{"compound": "Li4TaBiNbVO12", "space_group": "R3", "method": "MACE-MPA-0 (machine-learned potential)", "volume of the unit cell (hexagonal axes) [Å³]": 658.9, "number of atoms in the cell": 60}
{"compound": "Mg2Cd3HgSe6", "space_group": "P3m1", "method": "LDA", "volume of the unit cell [Å³]": 325.2, "number of formula units Z": 1, "volume per atom [Å³]": 27.10}
{"compound": "CuFe2O6", "space_group": "P312", "method": "r2SCAN", "volume of the unit cell [Å³]": 82.62, "number of formula units Z": 1}
{"compound": "Sr4Mn6MoO16", "space_group": "I-43m", "method": "PBE+U", "volume of the unit cell (54 atoms) [Å³]": 960.7, "volume per atom [Å³]": 17.79}
{"compound": "LaLuZrGa2", "space_group": "F222", "method": "PBEsol", "volume of the unit cell [Å³]": 479.0, "number of formula units Z": 4, "volume per atom [Å³]": 23.95}
{"compound": "CsPbF3", "space_group": "I4/mcm", "method": "PBE", "volume of the unit cell (20 atoms) [Å³]": 463.0}
{"compound": "Ca4Ni5P5", "space_group": "Cmcm", "method": "r2SCAN", "volume of the unit cell (56 atoms) [Å³]": 908.3}
{"compound": "Be2Sn2P3Bi", "space_group": "C2", "method": "r2SCAN", "volume of the unit cell [Å³]": 355.1, "number of atoms in the cell": 16}
{"compound": "TiCoBi", "space_group": "F-43m", "method": "LDA", "volume of the unit cell [Å³]": 204.2, "number of atoms in the cell": 12}
{"compound": "Mg3SbN", "space_group": "P63/mmc", "method": "r2SCAN", "volume of the unit cell (10 atoms) [Å³]": 178.4, "volume per atom [Å³]": 17.84}
{"compound": "Li2MgPd2Ge", "space_group": "P3m1", "method": "r2SCAN", "volume of the unit cell [Å³]": 88.50, "number of atoms in the cell": 6}
{"compound": "CaAuAs", "space_group": "P63/mmc", "method": "r2SCAN", "volume of the unit cell (Z = 2) [Å³]": 134.2}
{"compound": "NbWS2Se2", "space_group": "P-6m2", "method": "PBE+D3(BJ)", "volume of the unit cell (Z = 1) [Å³]": 115.2}
{"compound": "W3MoSe8", "space_group": "P-6m2", "method": "r2SCAN+D4", "volume of the unit cell [Å³]": 249.7, "number of formula units Z": 1, "volume per atom [Å³]": 20.81}
{"compound": "HfZrCS", "space_group": "R3m", "method": "PBEsol", "volume of the unit cell (hexagonal axes, 12 atoms) [Å³]": 176.9}
{"compound": "Cd5HgSe2Te4", "space_group": "P3m1", "method": "PET-MAD-S 1.6 (machine-learned potential)", "volume of the unit cell (12 atoms) [Å³]": 397.8}